Ba2Ag in I4/mmm | GGA-PBEsol | volume of the unit cell (6 atoms): 241.1 Å³ | volume per atom: 40.18 Å³
CsGeSbI6 in P312 | MACE-MPA-0 (machine-learned potential) | unit cell volume: 473.3 Å³ | number of formula units Z: 1
corundum-type indium sesquioxide | MACE-MPA-0+D3(BJ) (machine-learned potential) | unit cell volume (hexagonal axes, 30 atoms): 390.1 Å³ | volume per atom: 13.00 Å³
Bi10Te3 in R-3m | r2SCAN+D4 | cell volume V (hexagonal axes): 1392 Å³ | number of atoms in the cell: 39
ZnCd3Se4 in P-43m | GGA-PBEsol | unit cell volume: 213.3 Å³ | number of formula units Z: 1 | volume per atom: 26.66 Å³
LiCdInSe3 in Cm | HSE | cell volume V: 326.0 Å³ | number of atoms in the cell: 12
K7BaPdTa7O24 in R3m | r2SCANh | unit cell volume (hexagonal axes): 1517 Å³ | number of formula units Z: 3
LiAgTaNbO6 in R3 | SCAN | unit cell volume (hexagonal axes): 348.5 Å³ | number of formula units Z: 3
Sc3InN4 in Pm-3m | PET-MAD-S 1.6 (machine-learned potential) | volume of the unit cell (8 atoms): 93.25 Å³
Cs2Rb2NI in Pm | GGA-PBEsol | cell volume: 632.9 Å³ | number of atoms in the cell: 12
LiBSiS4 in I-4 | SevenNet-l3i5 (machine-learned potential) | unit cell volume (Z = 2): 260.2 Å³
LuTiN2 in R-3m | PET-MAD-S 1.6 (machine-learned potential) | unit cell volume (hexagonal axes): 134.5 Å³ | number of atoms in the cell: 12
Cs3KAu2P2 in Pm | r2SCAN+D3(BJ)-ATM | unit cell volume: 262.8 Å³ | number of atoms in the cell: 8 | volume per atom: 32.85 Å³
SC16 gallium(III) arsenide in Pa-3 | r2SCAN50 | unit cell volume: 326.3 Å³ | number of formula units Z: 8 | volume per atom: 20.40 Å³
orthorhombic CsPbBr3 in Pnma | HSE | conventional cell volume: 791.8 Å³ | number of formula units Z: 4
Zr2FeIn in P4/mmm | GGA-PBEsol | volume of the conventional unit cell: 74.29 Å³ | number of formula units Z: 1